First-principles data

crystal; symmetry; theory; adsorption energy of O by HSE06+D4 [eV]
NbCoRu(112̄0) surface; No. 194; the study of adsorption in HSE06+D4 (starting from r²SCAN's structures); -2.13